Computed values

DFT (r2SCAN) gives VScN2 (#194) a magnitude of CQ(V) of 1.83 MHz, a highest nuclear quadrupole resonance frequency of vanadium of 0.392 MHz, an electric field gradient Vzz at N of -0.89 ×10²¹ V/m², a N quadrupolar asymmetry parameter ηQ of 0.00, a magnitude of CQ(N) of 0.439 MHz and a highest nuclear quadrupole resonance frequency of nitrogen of 0.329 MHz.
r2SCAN+rVV10 gives C4H16Ga2MnN4S4 (C2/c) a magnitude of CQ(Ga) of 9.59 MHz and a highest nuclear quadrupole resonance frequency of gallium of 5.45 MHz.
DFT (r2SCAN) gives Ti2BiRbO6 (#15) a magnitude of CQ(Bi) of 485 MHz, a highest nuclear quadrupole resonance frequency of bismuth of 80.6 MHz, an electric field gradient Vzz at Ti of -3.36 ×10²¹ V/m², a Ti quadrupolar asymmetry parameter ηQ of 0.23, a magnitude of CQ(Ti) of 20.1 MHz and a highest nuclear quadrupole resonance frequency of titanium of 4.27 MHz.
DFT (r2SCAN) predicts that Hf3Nb2Ga3 (P63/mcm) has a magnitude of CQ(Nb) of 26.5 MHz, a highest nuclear quadrupole resonance frequency of niobium of 4.42 MHz, an electric field gradient Vzz at Ga of 5.27 ×10²¹ V/m², a Ga quadrupolar asymmetry parameter ηQ of 0.47, a magnitude of CQ(Ga) of 21.8 MHz and a highest nuclear quadrupole resonance frequency of gallium of 11.3 MHz.
DFT (r2SCAN) gives Cu8ZnAl2 (P-1) a magnitude of CQ(Al) of 0.760 MHz and a highest nuclear quadrupole resonance frequency of aluminum of 0.208 MHz.
DFT (r2SCAN) gives Al4Pd2ScCa (#38) a magnitude of CQ(Sc) of 17.3 MHz and a highest nuclear quadrupole resonance frequency of scandium of 3.36 MHz.
DFT (r2SCAN) gives BaBOF3 (#14) a magnitude of CQ(B) of 1.10 MHz, a highest nuclear quadrupole resonance frequency of boron of 0.594 MHz, an electric field gradient Vzz at O of 9.67 ×10²¹ V/m², an O quadrupolar asymmetry parameter ηQ of 0.49, a magnitude of CQ(O) of 5.99 MHz and a highest nuclear quadrupole resonance frequency of oxygen of 1.72 MHz.
r2SCAN+U predicts that SrCaFeP2O8 (#2) has a magnitude of CQ(Ca) of 2.35 MHz, a highest nuclear quadrupole resonance frequency of calcium of 0.473 MHz, an electric field gradient Vzz at Fe of 15.1 ×10²¹ V/m² and a Fe quadrupolar asymmetry parameter ηQ of 0.35.
r2SCAN+rVV10 predicts that BaCaAsI (R3m) has a magnitude of CQ(Ca) of 2.00 MHz, a highest nuclear quadrupole resonance frequency of calcium of 0.428 MHz, an electric field gradient Vzz at As of 2.63 ×10²¹ V/m², an As quadrupolar asymmetry parameter ηQ of 0.00, a magnitude of CQ(As) of 19.8 MHz and a highest nuclear quadrupole resonance frequency of arsenic of 9.90 MHz.
DFT (r2SCAN) gives KGdF4 (Pnma) a magnitude of CQ(Gd) of 131 MHz and a highest nuclear quadrupole resonance frequency of gadolinium of 71.8 MHz.
DFT (r2SCAN) gives PdIrNi2 (#47) a magnitude of CQ(Pd) of 23.3 MHz and a highest nuclear quadrupole resonance frequency of palladium of 6.90 MHz.
DFT (r2SCAN) gives IrMnHf2 (#123) a magnitude of CQ(Mn) of 22.9 MHz and a highest nuclear quadrupole resonance frequency of manganese of 6.86 MHz.
r2SCAN+rVV10 predicts that C7H6BNO2 (#14) has a magnitude of CQ(N) of 3.40 MHz and a highest nuclear quadrupole resonance frequency of nitrogen of 2.75 MHz.
DFT (r2SCAN) predicts that Ir3CaGe2 (#191) has a magnitude of CQ(Ge) of 40.0 MHz and a highest nuclear quadrupole resonance frequency of germanium of 6.66 MHz.
r2SCAN+rVV10 gives RbKCd2Br6 (C2/c) a magnitude of CQ(K) of 1.15 MHz, a highest nuclear quadrupole resonance frequency of potassium of 0.577 MHz, an electric field gradient Vzz at Cd of -10.2 ×10²¹ V/m² and a Cd quadrupolar asymmetry parameter ηQ of 0.68.
DFT (r2SCAN) predicts that SrAuScSe3 (Cmcm) has a magnitude of CQ(Sc) of 10.7 MHz and a highest nuclear quadrupole resonance frequency of scandium of 2.29 MHz.
r2SCAN+rVV10 gives Ta2CoS5 (#63) a magnitude of CQ(Ta) of 689 MHz and a highest nuclear quadrupole resonance frequency of tantalum of 139 MHz.
DFT (r2SCAN) gives NpOS (#129) a magnitude of CQ(S) of 5.79 MHz and a highest nuclear quadrupole resonance frequency of sulfur of 2.90 MHz.
r2SCAN+U gives AmMnSbO6 (#163) a magnitude of CQ(Sb) of 54.8 MHz, a highest nuclear quadrupole resonance frequency of antimony of 16.3 MHz, an electric field gradient Vzz at O of -8.31 ×10²¹ V/m², an O quadrupolar asymmetry parameter ηQ of 0.53, a magnitude of CQ(O) of 5.14 MHz and a highest nuclear quadrupole resonance frequency of oxygen of 1.47 MHz.
DFT (r2SCAN) predicts that Co4ZrGe6 (#121) has a magnitude of CQ(Co) of 28.7 MHz and a highest nuclear quadrupole resonance frequency of cobalt of 6.12 MHz.
r2SCAN+rVV10 gives SrGeBi (#63) a magnitude of CQ(Ge) of 52.8 MHz, a highest nuclear quadrupole resonance frequency of germanium of 8.41 MHz, an electric field gradient Vzz at Bi of -37.1 ×10²¹ V/m², a Bi quadrupolar asymmetry parameter ηQ of 0.36, a magnitude of CQ(Bi) of 379 MHz and a highest nuclear quadrupole resonance frequency of bismuth of 62.4 MHz.
DFT (r2SCAN) gives IrAsS (#29) a magnitude of CQ(S) of 8.66 MHz and a highest nuclear quadrupole resonance frequency of sulfur of 4.34 MHz.
DFT (r2SCAN) predicts that Ta2Gd2O7Cl2 (#12) has a magnitude of CQ(Ta) of 1061 MHz, a highest nuclear quadrupole resonance frequency of tantalum of 227 MHz, an electric field gradient Vzz at Cl of -3.64 ×10²¹ V/m², a Cl quadrupolar asymmetry parameter ηQ of 0.96, a magnitude of CQ(Cl) of 7.20 MHz and a highest nuclear quadrupole resonance frequency of chlorine of 4.11 MHz.
DFT (r2SCAN) predicts that Sc2Ag3GeSe6 (#12) has a magnitude of CQ(Ge) of 4.90 MHz and a highest nuclear quadrupole resonance frequency of germanium of 0.782 MHz.